DFT results

crystal & space group & theory & remark & result \\
\hline
Ag-In-Sn compound Ag$_5$In$_4$Sn & Cm, no. 8 & PBEsol & - & volume of the unit cell (20 atoms) 416.4 Å³ \\
Ti2CSn MAX phase & P63/mmc & LDA & - & unit cell volume (Z = 2) 113.2 Å³ \\
Ti-Mo compound TiMo$_3$ & Fm-3m, no. 225 & AM05 & - & cell volume 242.3 Å³; number of formula units Z 4 \\
Rb$_2$TiO$_3$ (rubidium metatitanate) & P-1, no. 2 & r2SCAN & - & unit-cell volume (Z = 2) 242.6 Å³; volume per atom 20.22 Å³ \\
HfZrSe4 & Pc & PBEsol & - & unit cell volume (12 atoms) 269.9 Å³; volume per atom 22.50 Å³ \\
potassium thallium sulfide KTlS & P2$_1$/m, no. 11 & r2SCAN+SOC & - & volume of the conventional unit cell (6 atoms) 189.5 Å³; volume per atom 31.58 Å³ \\
ThOS (thorium oxide sulfide) & P4/nmm, no. 129 & PBE0 & - & unit-cell volume 105.8 Å³; number of atoms in the cell 6; volume per atom 17.63 Å³ \\
scheelite lutetium vanadate & - & r2SCAN & - & unit cell volume (Z = 4) 273.3 Å³ \\
HoCo3Cu2 & P6/mmm & BEEF-vdW & - & unit cell volume 86.89 Å³; number of atoms in the cell 6 \\
Ca$_2$SnO$_4$ (dicalcium stannate) & Pbam, no. 55 & AM05 & - & unit cell volume 184.5 Å³; number of atoms in the cell 14; volume per atom 13.18 Å³ \\
SrCa$_2$BN$_3$ & P4/mmm, no. 123 & r2SCAN & - & unit-cell volume 110.7 Å³; number of atoms in the cell 7; volume per atom 15.81 Å³ \\
Cr3Bi2 & R-3m & r2SCAN & - & unit cell volume (hexagonal axes, Z = 6) 554.5 Å³; volume per atom 18.48 Å³ \\
Mn-Rh-Pt compound MnRhPt & Pmm2, no. 25 & r2SCAN & - & volume of the conventional unit cell (Z = 8) 344.4 Å³ \\
ZnGaSnBi2Sb & Imm2 & r2SCAN & - & volume of the unit cell 393.6 Å³; number of atoms in the cell 12; volume per atom 32.80 Å³ \\
LiCaAlF6 & P312 & SevenNet-l3i5 (machine-learned potential) & - & cell volume V (9 atoms) 109.0 Å³; volume per atom 12.11 Å³ \\
Sr$_2$IrRuFe$_2$Sn$_4$ & C222, no. 21 & r2SCAN & doubtful & unit cell volume (20 atoms) 451.6 Å³ \\
Zr$_2$SiAsSe$_2$ & P-4m2, no. 115 & rev-vdW-DF2 & - & volume of the conventional unit cell 113.9 Å³; number of formula units Z 1 \\
Sc$_4$BS$_3$ & Cmmm, no. 65 & r2SCAN & - & unit cell volume 275.4 Å³; number of formula units Z 2 \\
Mg-In compound MgIn & P-6m2, no. 187 & r2SCAN & - & unit cell volume (Z = 1) 47.12 Å³ \\
NaH$_4$BO$_4$ (sodium tetrahydroxoborate) & Cc, no. 9 & r2SCAN+rVV10 & - & unit cell volume (Z = 4) 329.2 Å³; volume per atom 8.230 Å³ \\
potassium copper vanadium oxide KCu$_3$V$_4$O$_{12}$ & R-3, no. 148 & PBE+U & - & unit cell volume (hexagonal axes, Z = 3) 609.0 Å³ \\
CdAs$_2$ (cadmium diarsenide) & I4$_1$22, no. 98 & r2SCAN & - & cell volume (Z = 4) 305.5 Å³ \\
Ga$_4$NPAs$_2$ & Aem2, no. 39 & PBEsol & - & unit cell volume (32 atoms) 594.7 Å³ \\
CuInTe$_2$ (copper indium ditelluride) & I-42d, no. 122 & HSEsol & - & conventional cell volume (Z = 4) 471.0 Å³; volume per atom 29.44 Å³ \\
Eu2AuPb & P4/mmm & r2SCAN & - & cell volume 114.6 Å³; number of formula units Z 1 \\
niobium vanadium molybdenum silicide NbV$_3$Mo$_2$Si$_2$ & Pmm2, no. 25 & r2SCAN & - & volume of the conventional unit cell 112.3 Å³; number of formula units Z 1; volume per atom 14.04 Å³ \\
GaAl$_3$AsP$_2$Sb & Cm, no. 8 & r2SCAN & - & unit cell volume 369.6 Å³; number of formula units Z 2 \\
delta-diyttrium trisulfide & P2$_1$/m, no. 11 & r2SCAN & - & unit cell volume (30 atoms) 717.6 Å³ \\
ordered In$_{0.375}$Ga$_{0.5}$Al$_{0.125}$P & Pm, no. 6 & r2SCAN+rVV10 & - & cell volume 352.6 Å³; number of atoms in the cell 16 \\
Ti$_3$Co$_3$GeSi$_2$ & P-6, no. 174 & SevenNet-l3i5 (machine-learned potential) & - & volume of the unit cell (9 atoms) 119.1 Å³ \\
As2 Sn1 Y1 & P4/mmm, tetragonal & PBEsol & - & conventional cell volume 96.13 Å³; number of atoms in the cell 4 \\
tetragonal gadolinium dicarbide & - & PBEsol & - & cell volume V 83.75 Å³; number of formula units Z 2 \\